Calculated properties

SrAlF<sub>5</sub> (#63) by r²SCAN → volume of the unit cell (Z = 4) 366.5 Å³, volume per atom 13.09 Å³